Simulation summary

formula & space group & system & method & remark & total-energy difference E − E(ordered C2/m) [meV/atom] \\
\hline
Mg2ZnCdO4 & P1 & P1 order & SCAN & doubtful: it includes the strain energy of another functional's geometry & 1.758 \\